ordered RbKZnSi₀.₅Ge₀.₅ in Cm / HSE06 hybrid DFT / calculated band gap 0.83 eV